{"compound": "Zr4C3Bi", "space_group": "P63/mmc", "method": "DFT (r2SCAN)", "cell volume [Å³]": 253.6, "number of atoms in the cell": 16}
{"compound": "Mn2ZrTiO6", "space_group": "R3", "method": "DFT (PBEsol)", "cell volume (hexagonal axes, 30 atoms) [Å³]": 336.0}
{"compound": "NiSn2P3", "space_group": "Cm", "method": "DFT (LDA)", "cell volume (Z = 4) [Å³]": 502.2, "volume per atom [Å³]": 20.93}
{"compound": "MgZrO3", "space_group": "Pnma", "method": "rigid-ion Morse (force field)", "cell volume [Å³]": 232.1, "number of formula units Z": 4}
{"compound": "Ca2Ni3Ga", "space_group": "R-3m", "method": "DFT (PBEsol)", "cell volume (hexagonal axes) [Å³]": 283.0, "number of atoms in the cell": 18}
{"compound": "TiMo3CN3", "space_group": "P3m1", "method": "vdW-DF-cx", "cell volume [Å³]": 79.45, "number of formula units Z": 1}
{"compound": "SbTe5", "space_group": "C2221", "method": "r2SCAN+rVV10", "cell volume (48 atoms) [Å³]": 1683, "volume per atom [Å³]": 35.07}
{"compound": "Mg2NiIr", "space_group": "Fm-3m", "method": "DFT (r2SCAN)", "cell volume [Å³]": 227.5, "number of atoms in the cell": 16}